{"compound": "monoclinic Rb2Co2NpS4", "space_group": "C2/m, monoclinic", "method": "r2SCAN meta-GGA", "partial DOS of Co 3d states at EF per eV and Co atom": 0.51, "partial DOS of Np 6d states at EF per eV and Np atom": 0.093, "partial DOS of Np 5f states at EF per eV and Np atom": 0.55, "partial DOS of S 3p states at EF per eV and S atom": 0.057}
{"compound": "monoclinic MnIr2(310) surface", "space_group": "Cm, monoclinic", "method": "r2SCAN meta-GGA", "surface energy per unit area [J m⁻²]": 2.45}